## α-BaZn2P2
r2SCAN+rVV10 results
volume of the unit cell: 417.6 Å³
number of atoms in the cell: 20

## Th4Ge3N2 (space group I4/mmm, no. 139)
DFT-r2SCAN results
volume of the unit cell: 412.9 Å³
number of formula units Z: 2

## AgLuZn (space group P-62m)
DFT-r2SCAN results
volume of the unit cell: 175.2 Å³
number of atoms in the cell: 9

## NaCl-type indium monoselenide
DFT-PBEsol results
volume of the unit cell: 195.9 Å³
number of atoms in the cell: 8

## Ti2TaAl5 (space group Pmm2, no. 25)
DFT-HSE06 results
volume of the unit cell (Z = 1): 127.2 Å³

## Na3PO4 (space group P213)
DFT-r2SCAN results
volume of the unit cell: 398.1 Å³
number of atoms in the cell: 32

## alpha-strontium cyanamide
DFT-r2SCAN results
volume of the unit cell (16 atoms): 266.7 Å³
volume per atom: 16.67 Å³

## KYHf2O6 (space group P4/mmm, no. 123)
DFT-PBEsol results
volume of the unit cell: 132.3 Å³
number of formula units Z: 1

## NaAgIn2S4 (space group I-4, no. 82)
MACE-MPA-0+D3(BJ) (machine-learned potential) results
volume of the unit cell: 405.3 Å³
number of atoms in the cell: 16

## Sn3S2Se4 (space group P3m1)
MACE-MPA-0+D3(BJ) (machine-learned potential) results
volume of the unit cell (9 atoms): 221.6 Å³

## wurtzite-derived Mg2SbN3 (space group Cmc21)
DFT-HSE06 results
volume of the unit cell: 322.1 Å³
number of formula units Z: 4

## Nb3Be2 (space group P4/mbm)
DFT-r2SCAN results
volume of the unit cell: 142.4 Å³
number of formula units Z: 2

## Ru2Pt (space group P-62m, no. 189)
DFT-PBEsol results
volume of the unit cell (6 atoms): 83.20 Å³

## gallane (space group Immm, no. 71)
rev-vdW-DF2 results
volume of the unit cell: 74.55 Å³
number of atoms in the cell: 8

## Pb3Sc4O9 (space group R3, no. 146)
DFT-PBEsol results
volume of the unit cell (hexagonal axes): 660.4 Å³
number of atoms in the cell: 48
volume per atom: 13.76 Å³

## Cs4Pd2TeSe3 (space group Pm)
DFT-HSE06 results
volume of the unit cell: 345.9 Å³
number of formula units Z: 1

## rock-salt gallium nitride (space group Fm-3m, no. 225)
DFT-PBEsol results
volume of the unit cell: 75.13 Å³
number of atoms in the cell: 8

## CaAu (space group P2_1/m, no. 11)
DFT-PBE results
volume of the unit cell (Z = 6): 308.9 Å³

## ZrTeS2 (space group Pm, no. 6)
r2SCAN+D3(BJ) results
volume of the unit cell (8 atoms): 188.0 Å³

## As2SSe2 (space group C2/m)
rev-vdW-DF2 results
volume of the unit cell (Z = 2): 227.1 Å³
volume per atom: 22.71 Å³

## Gd4Ni11In20 (space group C2/m)
DFT-r2SCAN results
volume of the unit cell: 1326 Å³
number of atoms in the cell: 70
volume per atom: 18.95 Å³

## Ba18Sr35MgO54 (space group P1, no. 1)
DFT-r2SCAN results
volume of the unit cell (Z = 1): 1984 Å³

## Cr2Ni6P3 (space group Pmmn)
DFT-PBE results
volume of the unit cell (Z = 2): 247.7 Å³

## Ca3MgO4 (space group Cmmm)
DFT-r2SCAN results
volume of the unit cell: 203.4 Å³
number of atoms in the cell: 16